Calculated properties

With SevenNet-0+D3(BJ) (machine-learned potential), we obtain for LiBiTi₂O₆ (space group P4/mmm, tetragonal) a volume of the unit cell of 115.4 Å³ and a number of atoms in the cell of 10. With non-SCC DFTB (tight binding), we obtain for SiO₂ (space group Ima2, orthorhombic) a unit cell volume of 402.6 Å³ and a number of atoms in the cell of 24. Calculations on AgCu₃Al₄ (space group Cmmm, orthorhombic) with GGA-PBEsol yield a unit cell volume (16 atoms) of 221.3 Å³. With PET-OMat-S (machine-learned potential), we obtain for IrCo2Ni (space group P3m1) a conventional cell volume of 48.32 Å³ and a number of formula units Z of 1. With BEEF-vdW, we obtain for Au4Ag (space group C2/m) a unit cell volume of 185.8 Å³, a number of formula units Z of 2 and a volume per atom of 18.58 Å³. Calculations on SnPt₄S₃Se₇ (space group P3m1, trigonal) with rVV10 yield a conventional cell volume (Z = 1) of 328.2 Å³. Calculations on BeMnO₃ (space group R3̄, rhombohedral) with r2SCAN+U yield a unit cell volume (hexagonal axes) of 265.5 Å³ and a number of atoms in the cell of 30. Calculations on KCo4Sb12 (space group Im-3) with r2SCAN+rVV10 yield a cell volume V of 757.9 Å³ and a number of atoms in the cell of 34.